First-principles data

- magnesium zirconium trioxide (No. 38): SevenNet-l3i5 (machine-learned potential) conventional cell volume 147.8 Å³, number of atoms in the cell 10, volume per atom 14.78 Å³
- TaVSi₃C₅ (No. 8): DFT (r2SCAN) cell volume 226.8 Å³, number of formula units Z 2
- CeFeCoP₂ (No. 119): DFT (r2SCAN) unit cell volume 149.3 Å³, number of atoms in the cell 10
- Cu₂MgGeSeS₃ (No. 8): DFT (r2SCAN) volume of the unit cell 320.5 Å³, number of atoms in the cell 16, volume per atom 20.03 Å³
- Co8O9 (P-31m): r²SCAN+U cell volume V (Z = 1) 163.5 Å³
- SrAu₂F₈ (No. 97): DFT (r2SCAN) conventional cell volume (22 atoms) 363.9 Å³
- ScSbSeTe₂ (No. 160): DFT (LDA) volume of the unit cell (hexagonal axes, 15 atoms) 410.7 Å³
- ZnPdGa₂Te₅ (No. 156): r²SCAN+rVV10 unit cell volume 2016 Å³, number of formula units Z 8, volume per atom 28.00 Å³
- Ti₂AlSn₃ (No. 38): DFT (r2SCAN) cell volume (Z = 2) 236.4 Å³
- Cd₂ZnS₂Se (No. 44): PET-MAD-S 1.6 (machine-learned potential) unit cell volume 292.2 Å³, number of formula units Z 2
- TiTaRuAl (No. 47): DFT (LDA) (remark: doubtful: it relaxed to a cell whose proportions differ from the given one's by over 8%) unit cell volume 59.24 Å³, number of atoms in the cell 4
- dialuminum trisulfide (No. 60): DFT (r2SCAN) cell volume 337.1 Å³, number of formula units Z 4
- RbCuTiPN (No. 25): MACE-MPA-0 (machine-learned potential) conventional cell volume 104.1 Å³, number of atoms in the cell 5, volume per atom 20.82 Å³
- Nb2O2(Se2O5)(SeO3)2 (Pc): DFT (r2SCAN) unit-cell volume (38 atoms) 553.3 Å³
- SnPtS₄ (No. 10): PET-OMat-S+D3(BJ) (machine-learned potential) cell volume V 119.1 Å³, number of formula units Z 1, volume per atom 19.85 Å³
- SrBeSbH (No. 156): DFT-PBEsol volume of the conventional unit cell 73.50 Å³, number of formula units Z 1, volume per atom 18.38 Å³
- Y₂LuScO₆ (No. 146): SevenNet-l3i5 (machine-learned potential) volume of the unit cell (hexagonal axes, 30 atoms) 446.6 Å³, volume per atom 14.89 Å³
- MoSn₃S₈ (No. 156): r²SCAN+rVV10 unit-cell volume 262.2 Å³, number of atoms in the cell 12
- hcp elemental terbium (No. 194): optB86b-vdW unit cell volume (2 atoms) 61.82 Å³
- CaAlSi (P63/mmc): DFT (r2SCAN) volume of the unit cell 134.3 Å³, number of formula units Z 2, volume per atom 22.39 Å³
- HfO2 (Pca21): PET-OMAD-S+D3(BJ) (machine-learned potential) unit cell volume (Z = 4) 129.0 Å³
- BaPbHf2O6 (P4/mmm): r²SCAN+SOC unit cell volume 143.3 Å³, number of formula units Z 1, volume per atom 14.33 Å³
- LaZn3Si (Fmm2): WC cell volume 362.1 Å³, number of formula units Z 4
- alpha-zinc borate phosphate: DFT (r2SCAN) unit cell volume 526.1 Å³, number of formula units Z 4